{"compound": "HfSnO4", "space_group": "Cmmm", "method": "PBEsol+U", "cell volume [Å³]": 147.6, "number of atoms in the cell": 12}
{"compound": "CO2", "space_group": "#64", "method": "r²SCAN+rVV10", "cell volume (12 atoms) [Å³]": 161.6}
{"compound": "Sc2NiAs", "space_group": "#38", "method": "MACE-MPA-0 (machine-learned potential)", "cell volume [Å³]": 142.4, "number of formula units Z": 2}
{"compound": "CsNaIn2O4", "space_group": "#166", "method": "r²SCANh", "cell volume (hexagonal axes, 24 atoms) [Å³]": 348.0}
{"compound": "Mg2CrTaN4", "space_group": "#10", "method": "HSE06", "cell volume [Å³]": 79.60, "number of formula units Z": 1}
{"compound": "InScB2N4", "space_group": "#121", "method": "MACE-MPA-0 (machine-learned potential)", "cell volume [Å³]": 156.7, "number of atoms in the cell": 16}
{"compound": "Zn4B6O13", "space_group": "I-43m", "method": "r²SCAN", "cell volume [Å³]": 416.3, "number of atoms in the cell": 46}
{"compound": "TlCdAsCl6", "space_group": "#149", "method": "MACE-MPA-0 (machine-learned potential)", "cell volume (Z = 1) [Å³]": 288.6}
{"compound": "CuSnO2", "space_group": "#99", "method": "PBE+D3(BJ)", "cell volume [Å³]": 61.16, "number of formula units Z": 1, "volume per atom [Å³]": 15.29}
{"compound": "RaCd2Sb2", "space_group": "#164", "method": "r²SCAN+rVV10", "cell volume [Å³]": 167.0, "number of formula units Z": 1}
{"compound": "La4PdZnO8", "space_group": "#12", "method": "MACE-MPA-0 (machine-learned potential)", "cell volume [Å³]": 440.8, "number of atoms in the cell": 28, "volume per atom [Å³]": 15.74}
{"compound": "ZrRuCuAl", "space_group": "F-43m", "method": "MACE-MPA-0 (machine-learned potential)", "cell volume [Å³]": 249.3, "number of formula units Z": 4}